Simulation summary

HfK2Cl2Br4 (space group C2/m) by r2SCAN meta-GGA -> volume per atom 31.6 Å³ per atom
Hf3TiO8 (space group I-42m), electrons by r2SCAN+SOC -> 300 K Seebeck coefficient when doped to 1e+18 carriers per cubic centimeter -694 μV/K, 300 K Seebeck coefficient when doped to 1e+19 carriers per cubic centimeter -495 μV/K, 300 K Seebeck coefficient when doped to 1e+20 carriers per cubic centimeter -297 μV/K, 300 K Seebeck coefficient when doped to 1e+21 carriers per cubic centimeter -106 μV/K
Y2ErNa3S6 (space group C2/m) by r2SCAN meta-GGA -> heat of formation -2.15 eV per atom
W2NaK3O8 (space group C2/c) by HSE06 hybrid DFT -> high-frequency relative permittivity 2.53, refractive index 1.59, optical birefringence 0.024, sub-bandgap reflectance 0.052, clamped-ion polarisability 19.3 Å³ per formula unit
ZrPa3K4Te8 (space group R-3m) by r2SCAN+rVV10 -> average Bader volume of K 22.0 Å^3, average Bader volume of Pa 24.3 Å^3, average Bader volume of Zr 18.0 Å^3, average Bader volume of Te 46.3 Å^3
ScLiCs2Cl6 (space group R-3m), temp. 300 K by r2SCAN+rVV10 -> phonon frequency at which cumulative κ_lat reaches 50% of the total 29 cm-1, phonon frequency at which cumulative κ_lat reaches 90% of the total 83 cm-1
β-krypton difluoride, external pressure of 3 GPa by SevenNet-l3i5+D3(BJ) (machine-learned potential) -> volume per atom 18.4 Å³ per atom
LaGeP2 (space group C2/m) by r2SCAN+rVV10 -> mass per unit volume 5.20 g/cm3, energy relative to the most stable decomposition products 84 meV per atom, atomization energy per atom 4.73 eV per atom, density of states at the Fermi level 0.11 per eV per atom
Sn6MgBa2 (space group P-3m1) by r2SCAN meta-GGA -> charge-current spin polarization Pj (majority spin positive) 0.00 %, smallest principal plasma frequency 2.55 eV, highest Drude plasma frequency along any direction 5.14 eV, product of bulk resistivity and electron mean free path 20.8 10⁻¹⁶ Ω m², best-axis resistivity scaling figure of merit ρ0 × λ 15.8 10⁻¹⁶ Ω m², highest ρλ among the transport axes 55.8 10⁻¹⁶ Ω m²
C2H3MnN9O (space group P2_1/c) by r2SCAN+rVV10 and HSE06 -> static k value 4.8
Ir3LaSi7 (space group R-3c), (11-23)-oriented surface, top layer Si, then La by r2SCAN meta-GGA -> E_vac − EF 3.46 eV
amorphous Y2O3, interstitial B, mean over sites, Fermi level at the valence band's top, against α-rhombohedral B by r2SCAN meta-GGA (remark: the same calculation in HSE06 failed its lab check; a learned potential made the glass) -> defect formation energy (q = +3) -7.17 eV, defect formation energy (q = +2) -3.87 eV, defect formation energy (q = +1) -1.02 eV
C18H36F6N4NiO6S4 (space group P-1) by r2SCAN+rVV10 -> C 2p electron count per atom (filled states) 2.8, mean energy of the filled carbon 2p states measured from the valence band edge -5.86 eV, O 2p electron count per atom (filled states) 4.8, mean energy of the filled oxygen 2p states measured from the valence band edge -4.14 eV, S 3p electron count per atom (filled states) 2.7, mean energy of the filled sulfur 3p states measured from the valence band edge -3.57 eV
Al2In2NP3 (space group P3m1) by r2SCANh -> theoretical HOMO-LUMO energy gap ΔEHL 0.058 eV
NbNOF6 (space group P-1) by r2SCANh -> magnetic moment per atom 0.00 Bohr magnetons per atom
CaIrAl2 (space group Cmcm) by r2SCAN meta-GGA -> plasma energy 4.58 eV, square root of the mean-square Fermi velocity 6.25 ×10⁵ m/s, ρλ 15.6 ×10⁻¹⁶ Ω m², minimum plasma frequency 2.14 eV, maximum plasma frequency 5.48 eV, resistivity × MFP along the best axis 11.3 ×10⁻¹⁶ Ω m²
K3AmSb2O6 (space group P-3m1) by r2SCAN meta-GGA -> Am-site μ_spin magnitude (incl. SOC) 5.20 Bohr magnetons, net spin magnetisation including spin-orbit coupling 5.82 μB per formula unit
Hf3O3N2 (space group Cm), Mn on Hf's site, site 2a at 0.05 0 0.68 by r2SCAN with HSE06 band edges -> (+3/+2) defect level above the top of the valence band 0.11 eV, (+3/+2) defect level below the bottom of the conduction band 4.32 eV, (+2/+1) defect level above the top of the valence band 0.32 eV, (+2/+1) defect level below the bottom of the conduction band 4.11 eV, (+1/0) defect level above the top of the valence band 0.64 eV, (+1/0) defect level below the bottom of the conduction band 3.79 eV
Pd6Mg5Sc (space group P2/m) by r2SCAN meta-GGA -> average Bader volume of Sc 10.2 Å^3, average Bader volume of Mg 5.6 Å^3, average Bader volume of Pd 25.8 Å^3
AgZnPO4 (silver zinc phosphate) (space group P2_1/c), V_Zn, optimal growth conditions for forming the defect by r2SCAN with HSE06 band edges (remark: further charges may be stable) -> formation energy with the Fermi level at midgap 1.75 eV
Co6Ta6Si (space group R-3m) by r2SCAN meta-GGA -> shear modulus G 132 GPa, Young's modulus 338 GPa
Ca2PbPtO6 (space group P21/c) by r2SCAN meta-GGA -> volume per atom 12.6 Å³ per atom
VCsSe2 (space group C2/c) by PET-OMat-S (machine-learned potential) (remark: without LO-TO splitting) -> highest optical phonon frequency at Γ 341 cm-1
CdLa2VO6 (space group R-3) by DFT (PBEsol) (remark: without LO-TO splitting) -> highest optical phonon frequency at Γ 673 cm-1
Sn5GaMg6 (space group P2/m) by r2SCAN meta-GGA -> density of electronic states at εF 0.37 per eV per atom
Sn4CaTe5 (space group Imm2) by r2SCAN+rVV10 -> mass per unit volume 5.99 g/cm3, energy relative to the most stable decomposition products 10 meV per atom, atomization energy per atom 3.46 eV per atom
Ag2SiS3 (space group Cc) by r2SCAN meta-GGA -> Raman shift of the strongest line 351 cm-1, area % of the strongest Raman peak 25, absolute Raman scattering efficiency of the strongest line 1100 ×10⁻⁹ per cm per sr, Raman efficiency summed over all modes 4400 ×10⁻⁹ per cm per sr, ⟨ε∞⟩ 6.23
Cu2InGaTe4 (space group I-4) by MACE-MPA-0 (machine-learned potential) -> lowest zone-center optical phonon frequency (negative if imaginary) 54.84 cm-1
SiSe2 (space group Ibam) by rev-vdW-DF2 (remark: doubtful: it relaxed to a cell whose proportions differ from the given one's by over 8%) -> theoretical energy gap 1.42 eV; vs measured: SiSe2 (phase not stated): band gap 2.4 eV
CoLuC2 (space group Amm2) by r2SCAN meta-GGA -> lowest zone-center optical phonon frequency (negative if imaginary) 171.9 cm-1
V2MgO2F6 (space group P1) by r2SCAN+U -> ΔE to next VB (same spin) 0.30 eV, energy offset to the valence-band maximum of the other spin channel 2.01 eV
Sn3AgTe4 (space group P2/c) by r2SCAN+rVV10 -> Ag 4d partial density of states at the Fermi level per eV per Ag atom 0.13, Sn 5s partial density of states at the Fermi level per eV per Sn atom 0.23, Sn 5p partial density of states at the Fermi level per eV per Sn atom 0.14, Te 5s partial density of states at the Fermi level per eV per Te atom 0.015, Te 5p partial density of states at the Fermi level per eV per Te atom 0.50